{"formula": "hafnium titanium vanadium nitride (HfTiVN3)", "sg": "C2, #5", "xc": "LAK", "remark": "another spin order may be lower", "net moment [μB/formula unit]": 1.70}
{"formula": "TaCoZn2 intermetallic", "sg": "P4mm, #99", "xc": "r2SCAN", "magnetic moment [μB per formula unit]": 0.00}
{"formula": "BaMo2Nb2O12Sr3", "sg": "P222, #16", "xc": "r2SCAN", "total spin moment [μB per formula unit]": 0.00}
{"formula": "aluminum vanadate", "sg": "P-1, #2", "xc": "r2SCAN", "total magnetic moment per formula unit [μB]": 0.00}
{"formula": "HfTaC", "sg": "Pnma", "xc": "r2SCAN", "net moment per formula unit [μB]": 0.00}
{"formula": "C3H3MnNaO6", "sg": "P2_13, #198", "xc": "r2SCAN+U+rVV10", "total magnetization per formula unit [Bohr magnetons]": 0.00}
{"formula": "sodium actinium sulfide (NaAcS2)", "sg": "I4_1/amd, #141", "xc": "HSE06", "total magnetization per formula unit [Bohr magnetons]": 0.00}
{"formula": "Bi2Ge3Se6", "sg": "R3m, #160", "xc": "vdW-DF-cx", "magnetic moment [μB/formula unit]": 0.00}
{"formula": "As2Ba3S8", "sg": "C2, #5", "xc": "r2SCAN", "net magnetic moment [μB per formula unit]": 0.00}
{"formula": "BiClHfS3", "sg": "Pnma, #62", "xc": "r2SCAN+rVV10", "net moment per formula unit [μB]": 0.00}
{"formula": "rubidium strontium cerium sulfide (Rb3SrCe2S6)", "sg": "C2/m, #12", "xc": "r2SCAN+rVV10", "magnetic moment per formula unit [μB]": 0.00}
{"formula": "indium manganese molybdenum oxide (In2MnMoO6)", "sg": "R3, #146", "xc": "PBEsol", "remark": "another spin order may be lower", "magnetic moment [μB/formula unit]": 6.92}
{"formula": "sodium nickel ruthenium fluoride (NaNiRuF6)", "sg": "P312, #149", "xc": "r2SCAN+rVV10", "magnetic moment [μB per formula unit]": 0.00}
{"formula": "Pd2PbSn3 intermetallic", "sg": "Fmm2, #42", "xc": "PBEsol", "net magnetic moment [μB per formula unit]": 0.00}
{"formula": "terbium nickel germanide (TbNi2Ge2)", "sg": "I4/mmm, #139", "xc": "rev-vdW-DF2+U+SOC", "remark": "other calculations of this phase find no net moment", "net magnetic moment [μB per formula unit]": 6.10}
{"formula": "BaMn2NP", "sg": "Cmcm, #63", "xc": "vdW-DF-cx", "remark": "not the ground state", "magnetic moment [μB/formula unit]": 2.34}
{"formula": "lanthanum iron aluminum oxide (La2FeAlO6)", "sg": "R-3, #148", "xc": "HSEsol", "remark": "not the ground state", "magnetic moment [μB per formula unit]": 5.0}
{"formula": "lutetium ruthenium gallium boride (Lu3Ru9Ga2B4)", "sg": "P6/mmm, #191", "xc": "r2SCAN", "total spin moment [μB per formula unit]": 3.51}
{"formula": "LiMo2O4", "sg": "Imm2", "xc": "HSE06", "magnetic moment [μB/formula unit]": 1.00}
{"formula": "CoRu2Ni intermetallic", "sg": "P-6m2, #187", "xc": "WC", "magnetic moment [μB/formula unit]": 0.00}
{"formula": "cesium sodium gold arsenide (Cs2NaAu3As2)", "sg": "R-3m, #166", "xc": "r2SCAN+rVV10", "total magnetization per formula unit [Bohr magnetons]": 0.00}
{"formula": "iron(II) bromide", "sg": "P-3m1, #164", "xc": "optB86b-vdW", "remark": "in its own antiferromagnetic order", "total spin moment per formula unit [μB]": 0.00}
{"formula": "Mg3O6Sb", "sg": "R3, #146", "xc": "PBE", "total spin moment [μB per formula unit]": 1.0}
{"formula": "hafnium vanadium nitride (Hf3VN4)", "sg": "Cmmm, #65", "xc": "r2SCAN", "remark": "another spin order may be lower", "magnetic moment per formula unit [μB]": 1.77}